Computed values

## a-(La₂O₃)₀.₃₉₉(ZrO₂)₀.₆₀₁
r2SCAN+rVV10 results
remark: a learned potential made the glass; this method failed its lab check; its conductivities tend to be low
Allen–Feldman thermal conductivity κAF at T = 100 K: 0.423 W m-1 K-1
Allen–Feldman thermal conductivity κAF at T = 150 K: 0.569 W m-1 K-1
Allen–Feldman thermal conductivity κAF at T = 200 K: 0.668 W m-1 K-1
Allen–Feldman thermal conductivity κAF at T = 250 K: 0.734 W m-1 K-1
Allen–Feldman thermal conductivity κAF at T = 400 K: 0.831 W m-1 K-1
Allen–Feldman thermal conductivity κAF at T = 500 K: 0.860 W m-1 K-1